Simulation summary

DFT-LDA gives hexagonal LiB (lithium monoboride) in No. 194 a TD-DFT reflectivity R at λ = 58.4 nm of 4.2 %, a TD-DFT reflectivity R at λ = 30.4 nm of 0.14 %, an absorption length at 58.4 nm (TDDFT) of 25.7 nm and an absorption length at 30.4 nm (TDDFT) of 116.6 nm.